Computed values

Br5 Cr1 Cs2 O1 in I4mm, No. 107 | r²SCAN (remark: doubtful) | mean electron effective mass: 7.01 electron masses
Pb4SSeTe2 in Pmm2 | HSE (remark: doubtful) | mean electron effective mass: 0.16 electron masses
B1 Ca3 I3 N2 in R32, No. 155 | r²SCAN+rVV10 | mean electron effective mass: 0.75 electron masses
Ba3 Ca1 O9 Ru2 in P-3m1, No. 164 | r²SCAN | mean electron effective mass: 2.20 electron masses
Cl2 H1 Tl1 in P2$_1$/m, No. 11 | SCAN+rVV10 | mean electron effective mass: 0.54 electron masses
Ca1 Mn2 O4 in I4$_1$/a, No. 88 | r²SCAN+U | mean electron effective mass: 4.80 electron masses
Ca1 Ga1 Li1 N2 in P2$_1$/c, No. 14 | r²SCAN | mean electron effective mass: 0.30 electron masses
Cd3 Hf1 Mg3 O8 in C2/m, No. 12 | r²SCAN | mean electron effective mass: 0.28 electron masses
Hf1 O9 Pb3 Ti2 in Pm, No. 6 | GGA-PBEsol (remark: doubtful) | mean electron effective mass: 1.05 electron masses
C$_{30}$H$_{18}$F$_4$ in P-1, No. 2 | r²SCAN+rVV10 | mean electron effective mass: 3.10 electron masses
C$_{22}$H$_{16}$Cd$_2$N$_6$O$_8$ in P-1, No. 2 | r²SCAN+rVV10 | mean electron effective mass: 9.70 electron masses
Al2 Mn1 O24 P6 Sb2 in R-3, No. 148 | r²SCAN+U | mean electron effective mass: 1.10 electron masses
Cl1 H2 I3 Lu1 Sc1 in P3m1, No. 156 | LDA (remark: doubtful) | mean electron effective mass: 1.04 electron masses
Al3 As6 Ga4 In1 Sb2 in Cm, No. 8, +1.2% uniaxial deformation along [100] | r²SCAN | mean electron effective mass: 0.07 electron masses
SrMnGe in P4/nmm | r²SCAN | mean electron effective mass: 0.47 electron masses
Br6 Sb1 Tl3 in Fm-3m, No. 225 | revTPSS | mean electron effective mass: 0.18 electron masses